Simulation summary

As5 P3 [P1], P1 order with 42% unlike pairs
functional: LDA
remark: doubtful: it includes the strain energy of another functional's geometry
energy difference ΔE with respect to the P1 arrangement having 75% dissimilar-atom pairs: -8.531 meV atom⁻¹